Computed values

With r2SCAN+rVV10, we obtain for Cs(100) grown on YRh2(100), lattice match 2 a work of separation of 1.09 J/m², a shortest distance across of 3.49 Å and a contact potential of -2.28 eV.